DFT results

r²SCAN gives Eu5Nb4O15 (space group P-3m1) a critical strain at the ideal tensile strength of 16 % and a theoretical tensile strength along c of 19.5 GPa.